DFT results

[DFT (PBEsol)] IrPdNi2Ge2 (P4mm, #99): volume of the conventional unit cell (Z = 1) = 78.51 Å³, volume per atom = 13.09 Å³